{"formula": "rhombohedral intermetallic Sc4Rh2CuGa", "sg": "R-3m, #166", "xc": "r2SCAN", "ρλ along the worst axis [×10⁻¹⁶ Ω m²]": 14.1}